crystal; symmetry; functional; result
Pb3Sn2S2Se3; R3m; hybrid DFT (HSE06); "unit cell volume (hexagonal axes) 822.9 Å³; number of atoms in the cell 30"
Ca2RhH6; Fm-3m, cubic; DFT (r2SCAN); "unit cell volume 371.2 Å³; number of atoms in the cell 36; volume per atom 10.31 Å³"
PtRh5Te12; C2/m, monoclinic; r²SCAN+rVV10; unit cell volume (Z = 2) 905.0 Å³
Ba2ZnBi2; Ibam, orthorhombic; DFT (PBE); "unit cell volume 772.5 Å³; number of atoms in the cell 20; volume per atom 38.63 Å³"